AlNiZr (P-62m, #189) by r2SCAN → total magnetization 0.00 μB per formula unit
MgP2Sr2 (Cmc21, #36) by LAK → total magnetization 0.00 μB per formula unit
Co6Cu (R-3m) by PBEsol (remark: another spin order may be lower) → total magnetization 9.52 μB per formula unit
Ag2CsIn2Sn2 (R-3m, #166) by r2SCAN → total magnetization 0.00 μB per formula unit